BaZn2AsSb [No. 129]
functional: r2SCAN
conventional cell volume: 244.3 Å³
number of formula units Z: 2

BaNi9As5 [No. 194]
functional: r2SCAN
conventional cell volume (Z = 2): 435.6 Å³
volume per atom: 14.52 Å³

AgGaP2SeS5 [P1]
functional: MACE-MPA-0+D3(BJ) (machine-learned potential)
conventional cell volume: 206.4 Å³
number of formula units Z: 1
volume per atom: 20.64 Å³

NaAlSi [No. 129]
functional: LDA
conventional cell volume (6 atoms): 118.7 Å³